Calculated properties

With r2SCAN, we obtain for RbCu2F4 (space group I41/a) a volume of 15 Å³ per atom. Calculations on MgFePt2 (space group Pmmm) with PBEsol yield a total magnetic moment per atom of 0.9 μ_B/atom. With HISS, we obtain for the ScGa2AlO6 (0 0 1) surface (space group C2/c) (film thickness 10.3 Å) a surface IP of 8.2 eV. Calculations on AlRhF6 (space group R-3) (300 K) with r2SCAN yield an a-axis κ_ph within one 100 nm crystallite of 11 W m⁻¹ K⁻¹, a phonon thermal conductivity in the b direction inside one 100 nm grain of 11 W m⁻¹ K⁻¹ and a c-axis lattice thermal conductivity of a single 100 nm grain of 15 W m⁻¹ K⁻¹.